compound, space group, case, method, result
ZrSe5, "Cmcm, orthorhombic", "nanosheet, thickness of 2 layers", r2SCAN+D3(BJ), energy of cleavage 0.3 J m⁻²
Ca2Ir3ZnAl4, P-4m2, -, r²SCAN, plasma frequency 4.25 eV; rms Fermi velocity ⟨v_F²⟩^(1/2) 5.34 ×10⁵ m/s; ρλ 15.1 ×10⁻¹⁶ Ω m²; minimum plasma frequency 3.29 eV; maximum plasma frequency 4.65 eV; ρλ product along the best axis 12.7 ×10⁻¹⁶ Ω m²